DFT results

BLYP gives Fe₂O₃ in R-3c (remark: other calculations of this phase find no net moment) a total magnetic moment per formula unit of 2.0 μB.
r²SCAN gives Mn2PdSi in Fm-3m a total magnetic moment per formula unit of 0.00 μB.